Computed values

compound  symmetry  case  theory  remark  magnetic moment [μB/atom]
Ba2 C2 Os1  Pnnm, #58  -  r²SCAN  -  0.00
MnPd3Al  Cmcm  -  r²SCAN  -  0.00
I6 Ti1 V1  P-31m, #162  lattice fixed to that of ZrVI6  v2-sregTM  -  0.37
Co1 Fe1 Mg1 Sc3  R3m, #160  -  r²SCAN  -  0.27
Ni5 Pt2  C2/m, #12  -  r²SCAN  -  0.67
Cu1 F6 Pd1 Tl2  I4/mmm, #139  -  r2SCAN+U  -  0.00
4Hc-TaSe2  -  -  r2SCAN+rVV10  -  0.26
Co3 Hf2 Ni4  C2/m, #12  (010) biaxial strain, ε = -1.6%  r²SCAN  -  0.48
Cd2 S3 Zn1  Cc, #9  -  r2SCAN+rVV10  -  0.00
Mo1 Sb2 V5  P-4m2, #115  -  r²SCAN  -  0.00
O6 Rh1 Sr2 Y1  Fm-3m, #225  -  r²SCAN  -  0.20
CrSnO2  P63/mmc  spins up-down-up-down  GGA-PBEsol  -  0.00
C1 Mn1 Na1 O7 P1  P21, #4  -  r2SCAN+U  -  0.00
Al3 Mn1 Th2  P63/mmc, #194  -  r²SCAN  -  0.60
Cu2 O4 Pd1  Imma, #74  -  r2SCAN+U  the magnetic order is undecided  0.29
In2 Mg1 Ni9  R-3m, #166  -  r²SCAN  -  0.32